1. Zr2Ni2InSb (P-4m2): LDA cell volume (6 atoms) 108.7 Å³
2. CuHg2 (P4/mmm): r²SCAN+rVV10 cell volume V (Z = 1) 60.00 Å³
3. CsZrSCl7 (P1): r²SCAN+rVV10 volume of the unit cell (Z = 1) 296.9 Å³
4. MgZn3S4 (P-43m): MACE-MPA-0+D3(BJ) (machine-learned potential) cell volume 161.2 Å³, number of formula units Z 1